Task: estimate the r²SCAN+SOC result for holes in BaAg2SnSe2S2 (C2, no. 5) (remark: The undoped crystal's own electrons and holes change the coefficient by 10 μV/K or more up to 10¹⁸ per cm³ at 900 K, and the second set's often at heavier doping and lower temperature too. Those values hang on the gap, and on giving electrons and holes the same relaxation time. r2SCAN usually makes a gap too narrow. HSE06 gives these bands a gap of 1.10 eV).
Answer: maximum PF/τ at 300 K 2.9 ×10¹⁰ W/(m K² s), maximum PF/τ at 600 K 7.9 ×10¹⁰ W/(m K² s) and maximum PF/τ at 900 K 14 ×10¹⁰ W/(m K² s)

Task: estimate the HSE06+SOC result for holes in tetragonal SrTiO3 (I4/mcm, no. 140).
Answer: maximum PF/τ at 300 K 33 ×10¹⁰ W/(m K² s), maximum PF/τ at 600 K 69 ×10¹⁰ W/(m K² s) and maximum PF/τ at 900 K 92 ×10¹⁰ W/(m K² s)

Task: estimate the r²SCAN+SOC result for electrons in Ag2ZnIn2S5 (Cm) (remark: The undoped crystal's own electrons and holes change the coefficient by 10 μV/K or more up to 10¹⁸ per cm³ at 900 K, and the second set's often at heavier doping and lower temperature too. Those values hang on the gap, and on giving electrons and holes the same relaxation time. r2SCAN usually makes a gap too narrow. HSE06 gives these bands a gap of 1.25 eV).
Answer: maximum PF/τ at 300 K 1.5 ×10¹⁰ W/(m K² s), maximum PF/τ at 600 K 4.1 ×10¹⁰ W/(m K² s) and maximum PF/τ at 900 K 7.3 ×10¹⁰ W/(m K² s)

Q: What does r²SCAN+SOC give for n-type carriers in BaSrBi2O6 (P21, no. 4) (remark: The undoped crystal's own electrons and holes change the coefficient by 10 μV/K or more up to 10¹⁸ per cm³ at 600 K and up to 10¹⁹ at 900 K, and the second set's often at heavier doping and lower temperature too. Those values hang on the gap, and on giving electrons and holes the same relaxation time. r2SCAN usually makes a gap too narrow. HSE06 gives these bands a gap of 1.00 eV)?
A: The maximum S²σ/τ at 300 K for abs(S) ≥ 100 μV/K is 3.7 ×10¹⁰ W/(m K² s) and the maximum S²σ/τ at 600 K for abs(S) ≥ 100 μV/K is 20 ×10¹⁰ W/(m K² s).

Q: What does r²SCAN+SOC give for n-type carriers in BaMg2Sb2 (P-3m1, no. 164) (remark: The undoped crystal's own electrons and holes change the coefficient by 10 μV/K or more up to 10¹⁸ per cm³ at 900 K, and the second set's often at heavier doping and lower temperature too. Those values hang on the gap, and on giving electrons and holes the same relaxation time. r2SCAN usually makes a gap too narrow. HSE06 gives these bands a gap of 1.14 eV)?
A: The maximum PF/τ at 300 K is 16 ×10¹⁰ W/(m K² s), the maximum PF/τ at 600 K is 43 ×10¹⁰ W/(m K² s) and the maximum PF/τ at 900 K is 68 ×10¹⁰ W/(m K² s).

Task: estimate the HSE06+SOC result for holes in BaLaAuSeS2 (Cmcm, no. 63).
Answer: maximum S²σ/τ at 300 K for abs(S) ≥ 100 μV/K 9.0 ×10¹⁰ W/(m K² s)

Q: What does r²SCAN+SOC give for electrons in MgIn2S4 (Fd-3m)?
A: The maximum PF/τ at 300 K is 8.1 ×10¹⁰ W/(m K² s), the maximum PF/τ at 600 K is 23 ×10¹⁰ W/(m K² s) and the maximum PF/τ at 900 K is 42 ×10¹⁰ W/(m K² s).

Q: What does HSE06+SOC give for holes in CdSb-type ZnAs?
A: The maximum PF/τ at 300 K is 5.0 ×10¹⁰ W/(m K² s), the maximum PF/τ at 600 K is 14 ×10¹⁰ W/(m K² s) and the maximum PF/τ at 900 K is 25 ×10¹⁰ W/(m K² s).